Calculated properties

1. Ca4PdO6 (calcium palladium oxide) (R-3c): LAK unit cell volume (hexagonal axes, Z = 6) 857.0 Å³
2. CaAg3In2 intermetallic (P6_3/mmc): r²SCAN unit cell volume 260.6 Å³, number of formula units Z 2